First-principles data

formula, functional, longitudinal sound velocity vl (polycrystalline average) [km/s], polycrystalline transverse sound velocity [km/s], ΘD (elastic) [K]
hafnon (hafnium silicate), "r2SCAN, from the elastic constants", 7.49, 4.06, 602